DFT results

[DFT-r2SCAN] Na2Ni2Co3AlO12 (C2/m): K0 = 79 GPa
[DFT-r2SCAN] ordered Hf0.5Zr0.5O2 (Pc), Va_Zr-Ta_Hf pair, ordered alloy (remark: some electrons of Ta_Hf–v_Zr(-7) may be the host's own; Ta_Hf–v_Zr(-7) may not be converged; Ta_Hf–v_Zr can rearrange into a lower defect): metastable (6-/7-) charge transition level above the VBM = 4.52 eV
[DFT-r2SCAN] α-RuP4 (P21/c), (001) surface, ending in half a plane of P over P, from the bulk band edges: surface IP = 5.4 eV
[r²SCAN+D4] InCl3 (C2/m): calculated direct band gap = 4.22 eV